YPt₄Au (F4̄3m)
functional: DFT-r2SCAN
partial DOS of Y 4d states at E_F per eV and Y atom: 0.28
partial DOS of Pt 5d states at E_F per eV and Pt atom: 0.46
partial DOS of Au 5d states at E_F per eV and Au atom: 0.050

Ba₂CaIr₄Ge₄ (Cmcm)
functional: DFT-r2SCAN
partial DOS of Ba 5d states at E_F per eV and Ba atom: 0.48
partial DOS of Ca 3d states at E_F per eV and Ca atom: 0.23
partial DOS of Ir 5d states at E_F per eV and Ir atom: 0.46
partial DOS of Ge 4s states at E_F per eV and Ge atom: 0.053
partial DOS of Ge 4p states at E_F per eV and Ge atom: 0.30

Co₃IrPt₄ (Pmma)
functional: DFT-r2SCAN
partial DOS of Co 3d states at E_F per eV and Co atom: 0.92
partial DOS of Ir 5d states at E_F per eV and Ir atom: 1.22
partial DOS of Pt 5d states at E_F per eV and Pt atom: 0.44

NbRu₃Al₂ (P4/mmm)
functional: DFT-r2SCAN
partial DOS of Nb 4d states at E_F per eV and Nb atom: 0.25
partial DOS of Ru 4d states at E_F per eV and Ru atom: 0.42
partial DOS of Al 3p states at E_F per eV and Al atom: 0.14

MgPt₂Sn₂ (C2/m)
functional: DFT-r2SCAN
partial DOS of Pt 5d states at E_F per eV and Pt atom: 0.17
partial DOS of Sn 5s states at E_F per eV and Sn atom: 0.070
partial DOS of Sn 5p states at E_F per eV and Sn atom: 0.24

Ti₂Pd₈Ge (Immm)
functional: DFT-r2SCAN
partial DOS of Ti 3d states at E_F per eV and Ti atom: 0.79
partial DOS of Pd 4d states at E_F per eV and Pd atom: 0.19
partial DOS of Ge 4s states at E_F per eV and Ge atom: 0.031
partial DOS of Ge 4p states at E_F per eV and Ge atom: 0.26

Ba₆H₈S (R3̄)
functional: DFT-r2SCAN
partial DOS of Ba 5d states at E_F per eV and Ba atom: 0.24
partial DOS of H 1s states at E_F per eV and H atom: 0.003
partial DOS of S 3p states at E_F per eV and S atom: 0.013

Ca4Zn3Ge (R-3m)
functional: DFT-r2SCAN
partial DOS of Ca 3d states at E_F per eV and Ca atom: 0.62
partial DOS of Zn 3d states at E_F per eV and Zn atom: 0.006
partial DOS of Ge 4s states at E_F per eV and Ge atom: 0.021
partial DOS of Ge 4p states at E_F per eV and Ge atom: 0.54

VRh₆Sn (P4/mmm)
functional: DFT-r2SCAN
partial DOS of V 3d states at E_F per eV and V atom: 0.58
partial DOS of Rh 4d states at E_F per eV and Rh atom: 0.56
partial DOS of Sn 5s states at E_F per eV and Sn atom: 0.030
partial DOS of Sn 5p states at E_F per eV and Sn atom: 0.12

Zr₂TiRh₄As₄ (Pm)
functional: DFT-r2SCAN
partial DOS of Zr 4d states at E_F per eV and Zr atom: 0.78
partial DOS of Ti 3d states at E_F per eV and Ti atom: 1.41
partial DOS of Rh 4d states at E_F per eV and Rh atom: 0.81
partial DOS of As 4s states at E_F per eV and As atom: 0.024
partial DOS of As 4p states at E_F per eV and As atom: 0.34

Ag₃In (Pmm2)
functional: DFT-r2SCAN
partial DOS of Ag 4d states at E_F per eV and Ag atom: 0.041
partial DOS of In 5s states at E_F per eV and In atom: 0.089
partial DOS of In 5p states at E_F per eV and In atom: 0.39

La4AuO7 (C2/m)
functional: DFT-r2SCAN
partial DOS of La 5d states at E_F per eV and La atom: 0.003
partial DOS of La 4f states at E_F per eV and La atom: 0.002
partial DOS of Au 5d states at E_F per eV and Au atom: 0.19
partial DOS of O 2p states at E_F per eV and O atom: 0.029